Calculated properties

Ni2Sc4ZnLi [P4/mmm] was studied in DFT-r2SCAN, where its unit cell volume (8 atoms) equals 139.1 Å³.